Calculated properties

Crystal; Method; Remark; Result; lab value
AlAs/In₀.₁₂₅Ga₀.₈₇₅As interface on a (110) GaAs substrate; HSE06 with spin–orbit coupling; -; "electron barrier from the first layer into the second -0.214 eV; hole barrier from the first layer into the second -0.647 eV; computed first layer's gap 1.969 eV; computed second layer's gap 1.108 eV"; -
LaGaO3/La0.5Bi0.5GaO3 on La0.5Y0.5ScO3(001); a dielectric-dependent hybrid with spin–orbit coupling; this method failed a lab check: barrier for electrons; electron barrier from the first layer into the second -0.681 eV; -
In₀.₁₈₇₅Al₀.₈₁₂₅As/In₀.₆₈₇₅Al₀.₃₁₂₅P interface on a (001) InP substrate; HSE06 with spin–orbit coupling; -; "electron barrier from the first layer into the second -0.072 eV; hole barrier from the first layer into the second 0.153 eV; computed first layer's gap 1.753 eV; computed second layer's gap 1.835 eV"; -
β-Ga₂O₃/β-AlGaO₃ interface on a (001) β-Al₀.₇₅Ga₁.₂₅O₃ substrate; a dielectric-dependent hybrid with spin–orbit coupling; -; "electron barrier from the first layer into the second 0.967 eV; computed first layer's gap 5.210 eV; computed second layer's gap 6.276 eV"; -
In₀.₁₂₅Ga₀.₈₇₅As₀.₆₈₇₅P₀.₃₁₂₅/Ge interface on a (110) Ge substrate; HSE06 with spin–orbit coupling; this method failed a lab check: barrier for electrons; electron barrier from the first layer into the second -0.039 eV; -
GaAs₀.₁₈₇₅P₀.₈₁₂₅/GaP₀.₈₁₂₅Sb₀.₁₈₇₅ interface on a (001) GaP substrate; HSE06 with spin–orbit coupling; -; "electron barrier from the first layer into the second -0.126 eV; hole barrier from the first layer into the second -0.476 eV; computed first layer's gap 2.042 eV; computed second layer's gap 1.440 eV"; -
InAs0.9375Sb0.0625/In0.6875Ga0.3125As0.4375Sb0.5625 on InAs(001); HSE06 with spin–orbit coupling; -; "electron barrier from the first layer into the second 0.315 eV; hole barrier from the first layer into the second -0.395 eV; computed first layer's gap 0.212 eV; computed second layer's gap 0.131 eV"; -
AlAs₀.₅P₀.₅/ZnS interface on a (110) GaP₀.₉₃₇₅Sb₀.₀₆₂₅ substrate; HSE06 with spin–orbit coupling; this method failed a lab check: barrier for electrons; electron barrier from the first layer into the second 0.269 eV; -
Ge/Si₀.₄₀₆₂₅Ge₀.₅₉₃₇₅ interface on a (001) Si₀.₂₅Ge₀.₇₅ substrate; HSE06 with spin–orbit coupling; -; "electron barrier from the first layer into the second -0.201 eV; hole barrier from the first layer into the second 0.356 eV; computed first layer's gap 0.704 eV; computed second layer's gap 0.860 eV"; -
InP/In₀.₈₁₂₅Ga₀.₁₈₇₅As₀.₃₇₅P₀.₆₂₅ interface on a (001) InP substrate; HSE06 with spin–orbit coupling; -; "electron barrier from the first layer into the second -0.127 eV; hole barrier from the first layer into the second -0.202 eV; computed first layer's gap 1.384 eV; computed second layer's gap 1.055 eV"; -
In₀.₄₃₇₅Al₀.₅₆₂₅As₀.₀₆₂₅P₀.₄₃₇₅Sb₀.₅/In₀.₁₂₅Ga₀.₈₇₅P₀.₆₂₅Sb₀.₃₇₅ interface on a (001) InP substrate; HSE06 with spin–orbit coupling; -; "electron barrier from the first layer into the second -0.294 eV; hole barrier from the first layer into the second -0.184 eV; computed first layer's gap 1.459 eV; computed second layer's gap 0.981 eV"; -
Hg0.5Mg0.5S/Zn0.375Cd0.625S0.4375Se0.5625 on InP(001); HSE06 with spin–orbit coupling; -; "electron barrier from the first layer into the second 0.252 eV; hole barrier from the first layer into the second -0.347 eV; computed first layer's gap 1.959 eV; computed second layer's gap 1.864 eV"; -
In₀.₀₆₂₅Al₀.₉₃₇₅P/GaP interface on a (001) Al₀.₅₆₂₅Ga₀.₄₃₇₅P substrate; HSE06 with spin–orbit coupling; -; "electron barrier from the first layer into the second 0.523 eV; hole barrier from the first layer into the second -0.523 eV; computed first layer's gap 2.18 eV; computed second layer's gap 2.18 eV"; -
β-Al₁.₅In₀.₂₅Ga₀.₂₅O₃/β-Al₁.₅Ga₀.₅O₃ interface on a (010) β-Al₁.₂₅Ga₀.₇₅O₃ substrate; a dielectric-dependent hybrid with spin–orbit coupling; -; "electron barrier from the first layer into the second 0.610 eV; computed first layer's gap 6.444 eV; computed second layer's gap 7.003 eV"; -
InAs/Al₀.₇₅Ga₀.₂₅Sb interface on a (001) InAs substrate; HSE06 with spin–orbit coupling; -; "electron barrier from the first layer into the second 1.35 eV; hole barrier from the first layer into the second -0.337 eV; computed first layer's gap 0.300 eV; computed second layer's gap 1.31 eV"; -
Zn₀.₅Cd₀.₅Te/CdS₀.₂₅Te₀.₇₅ interface on a (001) CdTe substrate; HSE06 with spin–orbit coupling; -; "electron barrier from the first layer into the second -0.439 eV; hole barrier from the first layer into the second 0.161 eV; computed first layer's gap 1.338 eV; computed second layer's gap 1.060 eV"; -
In₀.₀₆₂₅Al₀.₉₃₇₅As₀.₂₅Sb₀.₇₅/Al₀.₁₂₅Ga₀.₈₇₅As₀.₁₈₇₅Sb₀.₈₁₂₅ interface on a (001) InAs substrate; HSE06 with spin–orbit coupling; -; "electron barrier from the first layer into the second -0.472 eV; hole barrier from the first layer into the second -0.397 eV; computed first layer's gap 1.459 eV; computed second layer's gap 0.590 eV"; -
Al₀.₆₂₅Ga₀.₃₇₅N/GaN interface on a (0001) GaN substrate; HSE06 with spin–orbit coupling; -; "electron barrier from the first layer into the second -0.726 eV; computed first layer's gap 4.310 eV; computed second layer's gap 3.223 eV"; -
In₀.₈₇₅Al₀.₁₂₅P/In₀.₈₁₂₅Ga₀.₁₈₇₅As₀.₈₇₅P₀.₁₂₅ interface on a (001) InP substrate; HSE06 with spin–orbit coupling; -; "electron barrier from the first layer into the second -0.538 eV; hole barrier from the first layer into the second -0.493 eV; computed first layer's gap 1.573 eV; computed second layer's gap 0.542 eV"; -
AlP₀.₄₃₇₅Sb₀.₅₆₂₅/InP interface on a (110) InP substrate; HSE06 with spin–orbit coupling; -; "electron barrier from the first layer into the second -0.456 eV; hole barrier from the first layer into the second 0.420 eV; computed first layer's gap 1.420 eV; computed second layer's gap 1.384 eV"; -
In0.5Ga0.5P/In0.25Al0.75P on In0.5Ga0.5P(001); HSE06 with spin–orbit coupling; -; "electron barrier from the first layer into the second -0.224 eV; hole barrier from the first layer into the second 0.320 eV; computed first layer's gap 1.936 eV; computed second layer's gap 2.032 eV"; -
Si₀.₅₉₃₇₅Ge₀.₄₀₆₂₅/Si₀.₁₂₅Ge₀.₈₇₅ interface on a (001) Ge₀.₉₀₆₂₅Sn₀.₀₉₃₇₅ substrate; HSE06 with spin–orbit coupling; -; "electron barrier from the first layer into the second 0.489 eV; hole barrier from the first layer into the second -0.221 eV; computed first layer's gap 0.360 eV; computed second layer's gap 0.627 eV"; -
SrSnO₃/SrZrO₃ interface on a (001) Sr₀.₅Ca₀.₅HfO₃ substrate; a dielectric-dependent hybrid with spin–orbit coupling; this method failed a lab check: barrier for electrons; electron barrier from the first layer into the second 1.688 eV; -
Ge/CdS interface on a (110) ZnSe₀.₇₅Te₀.₂₅ substrate; HSE06 with spin–orbit coupling; this method failed a lab check: barrier for electrons; electron barrier from the first layer into the second -0.177 eV; the interface of Ge with CdS: conduction band offset = 0 eV (in size, amorphous Ge on cleaved CdS, photoemission)